1. monoclinic Sn₃S₄ in C2/m: HSE06 with spin–orbit coupling intrinsic thermopower at 600 K with a scattering rate proportional to the density of states -489 uV/K, intrinsic thermopower at 900 K with a scattering rate proportional to the density of states -362 uV/K